Simulation summary

Within PET-OMat-S (machine-learned potential), ZrTi3B2 (#8) is found to have a unit cell volume of 168.9 Å³, a number of formula units Z of 2 and a volume per atom of 14.07 Å³.